Simulation summary

B2 RuAl by DFT (r2SCAN) -> vibrational contribution to the entropy at 50 K 2.4 J/(mol K), vibrational contribution to the entropy at 100 K 11.8 J/(mol K), vibrational contribution to the entropy at 200 K 33.2 J/(mol K), vibrational contribution to the entropy at 298 K 49.8 J/(mol K), vibrational contribution to the entropy at 600 K 82.6 J/(mol K), vibrational contribution to the entropy at 1000 K 107.6 J/(mol K)